Computed values

Q: What does OFR2 give for Ti2TaMoGe2 (space group Pmc21) (on the lattice of Hf2TaMoGe2)?
A: The near-Fermi-level density of states (DOS, window half-width ≈ 0.4 eV) is 0.439 states/eV per atom.

Q: What does DFT (r2SCAN) give for orthorhombic NbPd₅Pt₆ (space group Immm)?
A: The shear modulus μ is 74.1 GPa, the Young's modulus is 201 GPa, the Poisson's ratio is 0.36, the crystal density is 16.3 g cm⁻³, the bulk modulus is 232 GPa and the universal anisotropy index A^U is 0.82.